Computed values

According to r2SCAN, NdPP (NdP5O14) (space group Pmna) (remark: 4f levels left out) has a distance to the convex hull of 0.0 meV/atom and a D_calc of 3.32 g/cc. In experiments on NdP5O14 (monoclinic I, P21/c), the density is 3.5 g/cm³.
According to r2SCAN+rVV10, MnTiS4 (space group C2/m) has a distance to the convex hull of 27 meV/atom, an atomization energy per atom of 4.58 eV/atom and a D_calc of 3.41 g/cc.